{"formula": "KLaP2Se6", "sg": "P21/c", "xc": "r²SCAN+rVV10", "conventional cell volume (40 atoms) [Å³]": 1081}
{"formula": "CaCoCu2", "sg": "R3m", "xc": "r²SCAN", "volume of the unit cell (hexagonal axes) [Å³]": 219.2, "number of formula units Z": 3}
{"formula": "La3Ga2Si2", "sg": "C2/m", "xc": "r²SCAN", "volume of the unit cell (Z = 2) [Å³]": 347.1}
{"formula": "CdSnSeTe", "sg": "P3m1", "xc": "GGA-PBEsol", "unit-cell volume (4 atoms) [Å³]": 129.9, "volume per atom [Å³]": 32.48}
{"formula": "Ba2ZrTiO6", "sg": "Amm2", "xc": "GGA-PBE", "unit cell volume [Å³]": 287.4, "number of formula units Z": 2, "volume per atom [Å³]": 14.37}
{"formula": "Pb2CdCl6", "sg": "I4/mmm", "xc": "GGA-PBE", "volume of the conventional unit cell [Å³]": 508.7, "number of atoms in the cell": 18}
{"formula": "Bi4As3Se", "sg": "Pm", "xc": "r²SCAN+rVV10", "unit cell volume (Z = 1) [Å³]": 221.4}
{"formula": "Na2NiAlF7", "sg": "Imma", "xc": "r²SCAN+U", "unit-cell volume (44 atoms) [Å³]": 516.6}
{"formula": "SnSi7", "sg": "R3", "xc": "GGA-PBEsol", "conventional cell volume (hexagonal axes) [Å³]": 462.7, "number of atoms in the cell": 24}
{"formula": "rock-salt ScN", "sg": "Fm-3m", "xc": "GGA-PBEsol", "unit cell volume (8 atoms) [Å³]": 89.02, "volume per atom [Å³]": 11.13}
{"formula": "SbBPAs", "sg": "R3m", "xc": "r²SCAN+D3(BJ)", "unit cell volume (hexagonal axes, Z = 3) [Å³]": 220.7}
{"formula": "ScIn3N4", "sg": "Cm", "xc": "GGA-PBE", "volume of the unit cell [Å³]": 502.6, "number of formula units Z": 4}
{"formula": "Cs6Rb2Au2O", "sg": "C2/m", "xc": "r²SCAN", "conventional cell volume (22 atoms) [Å³]": 1429, "volume per atom [Å³]": 64.94}
{"formula": "K2PbMoWO8", "sg": "R3m", "xc": "HSE", "conventional cell volume (hexagonal axes) [Å³]": 672.7, "number of atoms in the cell": 39}
{"formula": "Y2PtP", "sg": "Amm2", "xc": "PET-OMat-S (machine-learned potential)", "cell volume [Å³]": 173.7, "number of formula units Z": 2, "volume per atom [Å³]": 21.71}
{"formula": "TaMoSn2S8", "sg": "Pmm2", "xc": "PBE+D3(BJ)", "volume of the conventional unit cell [Å³]": 246.7, "number of formula units Z": 1, "volume per atom [Å³]": 20.56}
{"formula": "L12 Pt3Sn", "sg": "Pm-3m", "xc": "r²SCAN+rVV10", "unit cell volume (Z = 1) [Å³]": 64.44, "volume per atom [Å³]": 16.11}
{"formula": "NbZr2N", "sg": "Immm", "xc": "MACE-MPA-0 (machine-learned potential)", "volume of the conventional unit cell [Å³]": 139.6, "number of formula units Z": 2, "volume per atom [Å³]": 17.45}
{"formula": "CaCu2In", "sg": "R-3m", "xc": "r²SCAN", "cell volume (hexagonal axes, 12 atoms) [Å³]": 251.9}
{"formula": "ThCu2Sb2", "sg": "P-3m1", "xc": "SevenNet-l3i5 (machine-learned potential)", "unit cell volume [Å³]": 120.4, "number of formula units Z": 1}
{"formula": "Zr2SnGeO8", "sg": "Cmmm", "xc": "vdW-DF3-opt2", "unit cell volume [Å³]": 287.2, "number of formula units Z": 2}
{"formula": "LiSrSb2", "sg": "Pnma", "xc": "r²SCAN+rVV10", "unit-cell volume [Å³]": 456.6, "number of formula units Z": 4}
{"formula": "CsIrTe2", "sg": "R-3m", "xc": "GGA-PBEsol", "unit cell volume (hexagonal axes) [Å³]": 358.4, "number of formula units Z": 3}
{"formula": "Rb2NpTaS6", "sg": "R-3m", "xc": "r²SCAN+rVV10", "cell volume (hexagonal axes, 60 atoms) [Å³]": 1588}